First-principles data

* InTaO3 (C2/m), conduction-band electrons: HSE06 + SOC S (600 K, doping 1e+18 cm⁻³) -590 μV K⁻¹, S (600 K, doping 1e+19 cm⁻³) -393 μV K⁻¹, S (600 K, doping 1e+20 cm⁻³) -207 μV K⁻¹, S (600 K, doping 1e+21 cm⁻³) -82 μV K⁻¹
* α-cristobalite GaPO4, holes in the valence band: r²SCAN + SOC (remark: The holes are so heavy that they may hop rather than move in bands, which the calculation assumes) S (600 K, doping 1e+18 cm⁻³) 840 μV K⁻¹, S (600 K, doping 1e+19 cm⁻³) 642 μV K⁻¹, S (600 K, doping 1e+20 cm⁻³) 443 μV K⁻¹, S (600 K, doping 1e+21 cm⁻³) 246 μV K⁻¹
* Sr2P2TeO9 (P-1), holes: r²SCAN + SOC (remark: The holes are so heavy that they may hop rather than move in bands, which the calculation assumes) S (600 K, doping 1e+18 cm⁻³) 739 μV K⁻¹, S (600 K, doping 1e+19 cm⁻³) 541 μV K⁻¹, S (600 K, doping 1e+20 cm⁻³) 342 μV K⁻¹, S (600 K, doping 1e+21 cm⁻³) 142 μV K⁻¹
* chalcopyrite CdSnAs2, conduction-band electrons: r²SCAN + SOC (remark: The undoped crystal's own electrons and holes change the coefficient by 10 μV/K or more up to 10¹⁸ per cm³ at 600 K and up to 10¹⁹ at 900 K, and the second set's often at heavier doping and lower temperature too. Those values hang on the gap, and on giving electrons and holes the same relaxation time. r2SCAN usually makes a gap too narrow. HSE06 gives these bands a gap of 0.25 eV) S (600 K, doping 1e+18 cm⁻³) -78 μV K⁻¹, S (600 K, doping 1e+19 cm⁻³) -67 μV K⁻¹
* SrAgScS3 (P21/m), conduction-band electrons: r²SCAN + SOC (remark: The undoped crystal's own electrons and holes change the coefficient by 10 μV/K or more up to 10¹⁸ per cm³ at 900 K, and the second set's often at heavier doping and lower temperature too. Those values hang on the gap, and on giving electrons and holes the same relaxation time. r2SCAN usually makes a gap too narrow. HSE06 gives these bands a gap of 1.61 eV) S (600 K, doping 1e+18 cm⁻³) -542 μV K⁻¹, S (600 K, doping 1e+19 cm⁻³) -346 μV K⁻¹, S (600 K, doping 1e+20 cm⁻³) -162 μV K⁻¹, S (600 K, doping 1e+21 cm⁻³) -39 μV K⁻¹
* RbAlSiO4 (Pna21), holes: HSE06 + SOC S (600 K, doping 1e+18 cm⁻³) 772 μV K⁻¹, S (600 K, doping 1e+19 cm⁻³) 574 μV K⁻¹, S (600 K, doping 1e+20 cm⁻³) 376 μV K⁻¹, S (600 K, doping 1e+21 cm⁻³) 183 μV K⁻¹
* MgAu2F8 (P21/c), conduction-band electrons: HSE06 + SOC S (600 K, doping 1e+18 cm⁻³) -766 μV K⁻¹, S (600 K, doping 1e+19 cm⁻³) -568 μV K⁻¹, S (600 K, doping 1e+20 cm⁻³) -370 μV K⁻¹, S (600 K, doping 1e+21 cm⁻³) -171 μV K⁻¹
* CaTi(SO4)3 (R3c), electrons: HSE06 + SOC (remark: The electrons are so heavy that they may hop rather than move in bands, which the calculation assumes) S (600 K, doping 1e+18 cm⁻³) -786 μV K⁻¹, S (600 K, doping 1e+19 cm⁻³) -588 μV K⁻¹, S (600 K, doping 1e+20 cm⁻³) -389 μV K⁻¹, S (600 K, doping 1e+21 cm⁻³) -188 μV K⁻¹
* MoN2 (P-6m2), conduction-band electrons: r²SCAN + SOC (remark: The undoped crystal's own electrons and holes change the coefficient by 10 μV/K or more up to 10¹⁸ per cm³ at 900 K, and the second set's often at heavier doping and lower temperature too. Those values hang on the gap, and on giving electrons and holes the same relaxation time. r2SCAN usually makes a gap too narrow. HSE06 gives these bands a gap of 1.17 eV) S (600 K, doping 1e+18 cm⁻³) -674 μV K⁻¹, S (600 K, doping 1e+19 cm⁻³) -477 μV K⁻¹, S (600 K, doping 1e+20 cm⁻³) -291 μV K⁻¹, S (600 K, doping 1e+21 cm⁻³) -154 μV K⁻¹
* W2MoTe4Se2 (P3m1), electrons: r²SCAN + SOC (remark: The undoped crystal's own electrons and holes change the coefficient by 10 μV/K or more up to 10¹⁸ per cm³ at 300 K, up to 10¹⁹ at 600 K and up to 10²⁰ at 900 K, and the second set's often at heavier doping and lower temperature too. Those values hang on the gap, and on giving electrons and holes the same relaxation time. r2SCAN usually makes a gap too narrow. HSE06 gives these bands a gap of 0.38 eV) S (600 K, doping 1e+18 cm⁻³) -110 μV K⁻¹, S (600 K, doping 1e+19 cm⁻³) -219 μV K⁻¹, S (600 K, doping 1e+20 cm⁻³) -132 μV K⁻¹
* ReGaSi (P4/nmm), holes in the valence band: HSE06 + SOC S (600 K, doping 1e+18 cm⁻³) 500 μV K⁻¹, S (600 K, doping 1e+19 cm⁻³) 329 μV K⁻¹, S (600 K, doping 1e+20 cm⁻³) 151 μV K⁻¹, S (600 K, doping 1e+21 cm⁻³) 39 μV K⁻¹
* ordered MgTe0.25Se0.75 (R3m), conduction-band electrons: r²SCAN + SOC S (600 K, doping 1e+18 cm⁻³) -390 μV K⁻¹, S (600 K, doping 1e+19 cm⁻³) -201 μV K⁻¹, S (600 K, doping 1e+20 cm⁻³) -67 μV K⁻¹
* CaMg3O4 (Cmmm), conduction-band electrons: r²SCAN + SOC S (600 K, doping 1e+18 cm⁻³) -454 μV K⁻¹, S (600 K, doping 1e+19 cm⁻³) -260 μV K⁻¹, S (600 K, doping 1e+20 cm⁻³) -98 μV K⁻¹
* SrCaMg2Sn2 (P3m1), electrons: r²SCAN + SOC (remark: The undoped crystal's own electrons and holes change the coefficient by 10 μV/K or more up to 10²⁰ per cm³ at 300 K, up to 10²⁰ at 600 K and up to 10²⁰ at 900 K, and the second set's often at heavier doping and lower temperature too. Those values hang on the overlap, and on giving electrons and holes the same relaxation time. r2SCAN can close a real gap. HSE06 gives these bands no gap) S (600 K, doping 1e+18 cm⁻³) -42 μV K⁻¹, S (600 K, doping 1e+19 cm⁻³) -43 μV K⁻¹, S (600 K, doping 1e+20 cm⁻³) -48 μV K⁻¹, S (600 K, doping 1e+21 cm⁻³) -45 μV K⁻¹
* CaSiF6 (Fm-3m), electrons: r²SCAN + SOC S (600 K, doping 1e+18 cm⁻³) -525 μV K⁻¹, S (600 K, doping 1e+19 cm⁻³) -329 μV K⁻¹, S (600 K, doping 1e+20 cm⁻³) -148 μV K⁻¹
* AlTa3(PO4)6 (R3), conduction-band electrons: r²SCAN + SOC (remark: The electrons are so heavy that they may hop rather than move in bands, which the calculation assumes) S (600 K, doping 1e+18 cm⁻³) -763 μV K⁻¹, S (600 K, doping 1e+19 cm⁻³) -564 μV K⁻¹, S (600 K, doping 1e+20 cm⁻³) -366 μV K⁻¹, S (600 K, doping 1e+21 cm⁻³) -167 μV K⁻¹
* AgCuZrTe3 (C2/m), holes in the valence band: r²SCAN + SOC (remark: The undoped crystal's own electrons and holes change the coefficient by 10 μV/K or more up to 10¹⁸ per cm³ at 300 K, up to 10¹⁹ at 600 K and up to 10²⁰ at 900 K, and the second set's often at heavier doping and lower temperature too. Those values hang on the gap, and on giving electrons and holes the same relaxation time. r2SCAN usually makes a gap too narrow. HSE06 gives these bands a gap of 0.54 eV) S (600 K, doping 1e+18 cm⁻³) 61 μV K⁻¹, S (600 K, doping 1e+19 cm⁻³) 204 μV K⁻¹, S (600 K, doping 1e+20 cm⁻³) 159 μV K⁻¹, S (600 K, doping 1e+21 cm⁻³) 67 μV K⁻¹
* uklonskovite (NaMg(SO4)F·2H2O), conduction-band electrons: r²SCAN + SOC S (600 K, doping 1e+18 cm⁻³) -500 μV K⁻¹, S (600 K, doping 1e+19 cm⁻³) -305 μV K⁻¹, S (600 K, doping 1e+20 cm⁻³) -129 μV K⁻¹
* RhSnTe (P21/c), conduction-band electrons: HSE06 + SOC S (600 K, doping 1e+18 cm⁻³) -442 μV K⁻¹, S (600 K, doping 1e+19 cm⁻³) -444 μV K⁻¹, S (600 K, doping 1e+20 cm⁻³) -261 μV K⁻¹, S (600 K, doping 1e+21 cm⁻³) -104 μV K⁻¹
* BeGeP2 (I-42d), holes in the valence band: HSE06 + SOC S (600 K, doping 1e+18 cm⁻³) 606 μV K⁻¹, S (600 K, doping 1e+19 cm⁻³) 409 μV K⁻¹, S (600 K, doping 1e+20 cm⁻³) 223 μV K⁻¹, S (600 K, doping 1e+21 cm⁻³) 75 μV K⁻¹
* La3SbO7 (Cmcm), holes in the valence band: r²SCAN + SOC S (600 K, doping 1e+18 cm⁻³) 705 μV K⁻¹, S (600 K, doping 1e+19 cm⁻³) 507 μV K⁻¹, S (600 K, doping 1e+20 cm⁻³) 311 μV K⁻¹, S (600 K, doping 1e+21 cm⁻³) 132 μV K⁻¹
* BaZrO3 (I4/mcm), conduction-band electrons: r²SCAN + SOC S (600 K, doping 1e+18 cm⁻³) -634 μV K⁻¹, S (600 K, doping 1e+19 cm⁻³) -437 μV K⁻¹, S (600 K, doping 1e+20 cm⁻³) -248 μV K⁻¹, S (600 K, doping 1e+21 cm⁻³) -98 μV K⁻¹
* anatase HfO2, conduction-band electrons: r²SCAN + SOC S (600 K, doping 1e+18 cm⁻³) -550 μV K⁻¹, S (600 K, doping 1e+19 cm⁻³) -353 μV K⁻¹, S (600 K, doping 1e+20 cm⁻³) -168 μV K⁻¹, S (600 K, doping 1e+21 cm⁻³) -47 μV K⁻¹
* Ga5As3S3 (Pmm2), holes in the valence band: r²SCAN + SOC S (600 K, doping 1e+18 cm⁻³) 504 μV K⁻¹, S (600 K, doping 1e+19 cm⁻³) 306 μV K⁻¹, S (600 K, doping 1e+20 cm⁻³) 118 μV K⁻¹, S (600 K, doping 1e+21 cm⁻³) 51 μV K⁻¹
* ordered In0.875Ga0.125P (F-43m), holes in the valence band: HSE06 + SOC S (600 K, doping 1e+18 cm⁻³) 622 μV K⁻¹, S (600 K, doping 1e+19 cm⁻³) 424 μV K⁻¹, S (600 K, doping 1e+20 cm⁻³) 236 μV K⁻¹, S (600 K, doping 1e+21 cm⁻³) 86 μV K⁻¹
* Ba2BiAlO6 (Fm-3m), holes: r²SCAN + SOC (remark: The undoped crystal's own electrons and holes change the coefficient by 10 μV/K or more up to 10¹⁸ per cm³ at 300 K, up to 10²⁰ at 600 K and up to 10²⁰ at 900 K, and the second set's often at heavier doping and lower temperature too. Those values, of which some even have their sign reversed, hang on the gap, and on giving electrons and holes the same relaxation time. r2SCAN usually makes a gap too narrow. HSE06 gives these bands a gap of 1.24 eV) S (600 K, doping 1e+18 cm⁻³) -161 μV K⁻¹, S (600 K, doping 1e+19 cm⁻³) 108 μV K⁻¹, S (600 K, doping 1e+20 cm⁻³) 391 μV K⁻¹, S (600 K, doping 1e+21 cm⁻³) 207 μV K⁻¹
* Nb2C (P-3m1), conduction-band electrons: HSE06 + SOC S (600 K, doping 1e+18 cm⁻³) -47 μV K⁻¹, S (600 K, doping 1e+19 cm⁻³) -47 μV K⁻¹, S (600 K, doping 1e+20 cm⁻³) -47 μV K⁻¹, S (600 K, doping 1e+21 cm⁻³) -42 μV K⁻¹
* BaTi4O9 (Pmmn), conduction-band electrons: r²SCAN + SOC S (600 K, doping 1e+18 cm⁻³) -717 μV K⁻¹, S (600 K, doping 1e+19 cm⁻³) -519 μV K⁻¹, S (600 K, doping 1e+20 cm⁻³) -322 μV K⁻¹, S (600 K, doping 1e+21 cm⁻³) -142 μV K⁻¹
* beta-Ag2CdI4 (I-42m), conduction-band electrons: HSE06 + SOC S (600 K, doping 1e+18 cm⁻³) -416 μV K⁻¹, S (600 K, doping 1e+19 cm⁻³) -225 μV K⁻¹, S (600 K, doping 1e+20 cm⁻³) -78 μV K⁻¹
* Cs4KLiGa2F12 (R-3m), holes in the valence band: r²SCAN + SOC (remark: The holes are so heavy that they may hop rather than move in bands, which the calculation assumes) S (600 K, doping 1e+18 cm⁻³) 873 μV K⁻¹, S (600 K, doping 1e+19 cm⁻³) 674 μV K⁻¹, S (600 K, doping 1e+20 cm⁻³) 476 μV K⁻¹, S (600 K, doping 1e+21 cm⁻³) 278 μV K⁻¹
* Sr2ZnAsP (Cmc21), holes in the valence band: HSE06 + SOC S (600 K, doping 1e+18 cm⁻³) 532 μV K⁻¹, S (600 K, doping 1e+19 cm⁻³) 338 μV K⁻¹, S (600 K, doping 1e+20 cm⁻³) 174 μV K⁻¹, S (600 K, doping 1e+21 cm⁻³) 72 μV K⁻¹
* ScSe2 (C2/m), holes in the valence band: HSE06 + SOC S (600 K, doping 1e+18 cm⁻³) 527 μV K⁻¹, S (600 K, doping 1e+19 cm⁻³) 331 μV K⁻¹, S (600 K, doping 1e+20 cm⁻³) 156 μV K⁻¹, S (600 K, doping 1e+21 cm⁻³) 71 μV K⁻¹